r²SCAN, harmonic, at constant volume predicts that IrZr (space group Cmcm) has a harmonic heat capacity at 298 K by r2SCAN of 47.8 J/(mol K). r2SCAN gives bulk Pd2Al a volume change on forming from the elements of -5.98 %, a heat of formation of -242.7 kJ/mol, an energy above competing phases of -15.6 kJ/mol, a Young's modulus of 156 GPa, a bulk modulus of 174 GPa and a shear modulus of 58 GPa. r2SCAN gives N3WY (space group Cmcm) a vibrational entropy (50 K) of 6.5 J/(mol K), a vibrational entropy (100 K) of 25.0 J/(mol K), a vibrational entropy (200 K) of 63.5 J/(mol K), a vibrational entropy (298 K) of 96.5 J/(mol K), a vibrational entropy (600 K) of 169.0 J/(mol K) and a vibrational entropy (1000 K) of 228.5 J/(mol K). r2SCAN predicts that Fe3GeNb2 (space group P63/mmc) has an energy above hull of 19 meV/atom, a cohesive energy of 5.36 eV/atom, a states at Fermi level of 0.81 per eV per atom, an unenhanced Sommerfeld coefficient of 11.40 mJ/(mol K²) and a density of 8.50 g/cm³. PET-OMAD-S (machine-learned potential) predicts that Br4K3Tl (space group Pm-3m) has a mean linear thermal expansion coefficient at 300 K of 36.60 10⁻⁶/K, a mean Grüneisen parameter at 300 K of 1.575, a heat capacity at constant pressure at 300 K of 207.04 J/(mol K) and an entropy at 298.15 K of 415.12 J/(mol K). r2SCAN gives FeZr (space group Pm-3m) an energy above hull of 119 meV/atom, a cohesive energy of 5.21 eV/atom, a states at Fermi level of 0.45 per eV per atom, an unenhanced Sommerfeld coefficient of 2.14 mJ/(mol K²) and a density of 7.56 g/cm³. r²SCAN+rVV10 gives melt-quenched amorphous Al2O3-HfO2-Ta2O5 (molar ratio 40.9:48.5:10.6) (remark: a learned potential made the glass) a vibrational entropy at 300 K of 2.02 k_B per atom and a zero-point energy of 79.9 meV/atom. r2SCAN predicts that MnNi6Zn (space group P4/mmm) has an energy above hull of 14 meV/atom, a cohesive energy of 4.23 eV/atom, a states at Fermi level of 0.58 per eV per atom, an unenhanced Sommerfeld coefficient of 10.96 mJ/(mol K²) and a density of 8.87 g/cm³. PBEsol+DMFT predicts that C2SiSnV4 (space group P-6m2) has an electronic heat capacity coefficient γ of 16.344 mJ/(mol K²). r2SCAN gives Ta2Rh3Pt3 (space group Pmmm) an energy above hull of 5 meV/atom, a cohesive energy of 6.89 eV/atom, a states at Fermi level of 0.48 per eV per atom, an unenhanced Sommerfeld coefficient of 9.04 mJ/(mol K²), a density of 17.4 g/cm³ and a formation energy with spin-orbit coupling of -0.729 eV/atom. r2SCAN gives SrRh6Si4 (space group P-6m2) an energy above hull of 0.0 meV/atom, a cohesive energy of 5.74 eV/atom, a states at Fermi level of 0.31 per eV per atom, an unenhanced Sommerfeld coefficient of 8.0 mJ/(mol K²) and a density of 8.39 g/cm³. r²SCAN+rVV10 predicts that NbTe4 (space group P4/ncc) has an energy above hull of 0.0 meV/atom, a cohesive energy of 3.74 eV/atom, a states at Fermi level of 0.15 per eV per atom, an unenhanced Sommerfeld coefficient of 1.75 mJ/(mol K²), a density of 6.75 g/cm³ and a formation energy with spin-orbit coupling of -0.379 eV/atom. r2SCAN gives Na3La9O3(BO3)8 (space group P-62m) a vibrational entropy (50 K) of 61 J/(mol K), a vibrational entropy (100 K) of 249 J/(mol K), a vibrational entropy (200 K) of 630 J/(mol K), a vibrational entropy (298 K) of 931 J/(mol K), a vibrational entropy (600 K) of 1584 J/(mol K) and a vibrational entropy (1000 K) of 2134 J/(mol K). r2SCAN predicts that B4Mn2W (space group Immm) has an isochoric heat capacity (50 K) of 9.8 J/(mol K), an isochoric heat capacity (100 K) of 39.2 J/(mol K), an isochoric heat capacity (200 K) of 87.5 J/(mol K), an isochoric heat capacity (298 K) of 119.0 J/(mol K), an isochoric heat capacity (600 K) of 156.1 J/(mol K) and an isochoric heat capacity (1000 K) of 167.3 J/(mol K). PBEsol+DMFT gives AgAuInPd (space group Pmmm) an electronic heat capacity coefficient γ of 3.336 mJ/(mol K²). r2SCAN predicts that Y4RuPd (space group C2/c) has an energy above hull of 31 meV/atom, a cohesive energy of 4.95 eV/atom, a states at Fermi level of 0.76 per eV per atom, an unenhanced Sommerfeld coefficient of 10.80 mJ/(mol K²) and a density of 6.08 g/cm³. r²SCAN+rVV10 predicts that melt-quenched amorphous Ta2O5-Lu2O3-HfO2 (molar ratio 37.3:21.4:41.3) (remark: a learned potential made the glass) has a vibrational entropy at 300 K of 2.54 k_B per atom and a zero-point energy of 67.8 meV/atom. r2SCAN predicts that MnCoGa2 (space group I4/mmm) has an energy above hull of 50 meV/atom, a cohesive energy of 3.59 eV/atom, a states at Fermi level of 0.28 per eV per atom, an unenhanced Sommerfeld coefficient of 2.64 mJ/(mol K²) and a density of 8.04 g/cm³. PBEsol+DMFT gives Al2GeRu3 (space group P2/m) an electronic heat capacity coefficient γ of 10.062 mJ/(mol K²). PBEsol+DMFT predicts that the (110) surface of TiIr2In (space group P4/mmm) (4.2 Å film) has an electronic heat capacity coefficient γ of 6.160 mJ/(mol K²). r2SCAN gives CoGe (space group P6/mmm) an energy above hull of 42 meV/atom, a cohesive energy of 4.37 eV/atom, a states at Fermi level of 0.33 per eV per atom, an unenhanced Sommerfeld coefficient of 1.54 mJ/(mol K²) and a density of 8.11 g/cm³. When CoGe (Ni3Sn4 type, C2/m) is measured, the density is 8.24 g/cm³ (pycnometric). r2SCAN predicts that EuO2Rb (space group R-3m) has a vibrational entropy (50 K) of 13.6 J/(mol K), a vibrational entropy (100 K) of 40.4 J/(mol K), a vibrational entropy (200 K) of 87.2 J/(mol K), a vibrational entropy (298 K) of 121.2 J/(mol K), a vibrational entropy (600 K) of 187.2 J/(mol K) and a vibrational entropy (1000 K) of 237.2 J/(mol K). r²SCAN, harmonic gives C4NbZr3 (space group R-3m) a ratio of the lowest phonon gap's upper edge to its lower (1 if there is no gap) by r2SCAN of 1.36, a zero-point energy by r2SCAN of 69.7 meV per atom and a vibrational entropy at 298 K by r2SCAN of 136.0 J/(mol K). r2SCAN gives NZP-type CaHf4O24P6 a vibrational entropy (50 K) of 56 J/(mol K), a vibrational entropy (100 K) of 178 J/(mol K), a vibrational entropy (200 K) of 420 J/(mol K), a vibrational entropy (298 K) of 626 J/(mol K), a vibrational entropy (600 K) of 1096 J/(mol K) and a vibrational entropy (1000 K) of 1498 J/(mol K).